DFT results

- Li₂Mn₃SbO₈ (space group C2/m): PET-OMat-S (machine-learned potential) cell volume V (Z = 2) 320.4 Å³
- Ba₂Ti₂Te₅ (space group P2/c): DFT (r2SCAN) cell volume V 2506 Å³, number of formula units Z 8
- AuSnSe (space group P2₁3): DFT (r2SCAN) cell volume V (Z = 4) 285.0 Å³, volume per atom 23.75 Å³
- Ga₄B₃N₆As (space group R3m): DFT (r2SCAN) cell volume V (hexagonal axes) 429.6 Å³, number of atoms in the cell 42, volume per atom 10.23 Å³
- Cs2CuScBr6 (space group P4/mmm): PET-OMAD-S (machine-learned potential) cell volume V (Z = 1) 305.5 Å³, volume per atom 30.55 Å³
- KCr₅Te₆Se₂ (space group C2/m): r2SCAN+rVV10 cell volume V (Z = 2) 715.7 Å³
- Hf₂GeO₆ (space group P-1): DFT-PBE cell volume V 204.5 Å³, number of formula units Z 2
- SrGa₂ (space group P6/mmm): vdW-DF2 cell volume V (Z = 1) 86.06 Å³
- Sc₃Te₂Se (space group P-3m1): DFT (r2SCAN) cell volume V (Z = 1) 142.5 Å³
- NaBa₂IO₆ (space group Fm-3m): r2SCAN+rVV10 cell volume V (40 atoms) 570.8 Å³
- ZnS2C2O6F6 (space group R-3): r2SCAN+D3(BJ) cell volume V (hexagonal axes) 643.0 Å³, number of atoms in the cell 51
- Pb7C3 (space group Imm2): r2SCAN+rVV10+SOC cell volume V (Z = 2) 512.0 Å³, volume per atom 25.60 Å³
- TiZrSi4 (space group Amm2): DFT-PBE cell volume V (12 atoms) 188.1 Å³
- Cs₂Os₂OF₁₀ (space group P2/c): DFT (r2SCAN) cell volume V (30 atoms) 527.4 Å³
- CsCaZnCl₅ (space group C2/c): r2SCAN+rVV10 cell volume V 982.7 Å³, number of formula units Z 4
- ScPt₉In₂ (space group P4/mmm): DFT (r2SCAN) cell volume V (Z = 1) 192.4 Å³
- K3LuI6 (space group C2): r2SCAN+rVV10 cell volume V (20 atoms) 910.0 Å³
- Ba3LaSi8 (space group Cmmm): SevenNet-l3i5 (machine-learned potential) cell volume V 584.7 Å³, number of formula units Z 2, volume per atom 24.36 Å³
- InAlS₂ (space group P-1): PET-OMat-S+D3(BJ) (machine-learned potential) cell volume V 185.4 Å³, number of formula units Z 2
- MoB₄ (space group P6₃/mmc): DFT (r2SCAN) cell volume V (10 atoms) 82.27 Å³
- SrPd₂In (space group R-3m): r2SCAN+SOC cell volume V (hexagonal axes, 12 atoms) 287.8 Å³
- BiGaO₂(CO₃) (space group C2/m): r2SCAN+rVV10 cell volume V (32 atoms) 357.1 Å³
- Th₂Pd₂In (space group P4/mbm): DFT (r2SCAN) cell volume V (10 atoms) 240.4 Å³
- Ba₈RhPt₂In (space group P2/m): DFT (r2SCAN) cell volume V 558.0 Å³, number of atoms in the cell 12, volume per atom 46.50 Å³